Calculated properties

Task: estimate the r²SCAN result for CsHF$_2$ [Immm].
Answer: calculated E$_g$ 7.23 eV

Task: estimate the r²SCAN result for LaIr5 [P6/mmm].
Answer: shear elastic modulus 86 GPa and Young's modulus 230 GPa

Task: estimate the r²SCAN result for NpO$_3$ [R-3m].
Answer: site magnetic moment (max.) 2.07 μB and saturation magnetic polarisation J$_s$ 0.00 T

Q: What does PBEsol give for PbBeGeO4 [Cc]?
A: The total magnetic moment per atom is 0.00 μB/atom.

Task: estimate the r²SCAN result for Ni$_2$ScSbO$_6$ [R3].
Answer: shear elastic modulus 90 GPa and Young's modulus 234 GPa

Task: estimate the r²SCAN result for K$_3$Ru$_2$O$_8$ [R-3m] (remark: the magnetic order is undecided).
Answer: total magnetic moment per atom 0.23 μB/atom

Q: What does r²SCAN give for Nb$_3$CS$_2$ [R-3m]?
A: The total magnetic moment per atom is 0.00 μB/atom.

Q: What does rev-vdW-DF2 give for Cs$_2$Ta$_3$I$_5$Br$_4$ [C2/m]?
A: The crystallographic density D$_x$ is 5.78 g cm⁻³ and the decomposition energy (negative if stable) is 11 meV atom⁻¹.

Task: estimate the r²SCAN+rVV10 result for NaSnTeI [P4/nmm].
Answer: total magnetic moment per atom 0.00 μB/atom

Q: What does HSE06 give for NaTaO2 [P63/mmc]?
A: The total magnetic moment per atom is 0.00 μB/atom.

Task: estimate the r²SCAN result for Y$_2$ScTl$_3$ [P-3m1].
Answer: crystallographic density D$_x$ 8.97 g cm⁻³, cohesive energy per atom 3.49 eV/atom and N(E$_F$) 0.61 per eV per atom

Task: estimate the r²SCAN+U+rVV10 result for V$_2$F$_7$ [P2$_1$/c].
Answer: calculated direct band gap 1.32 eV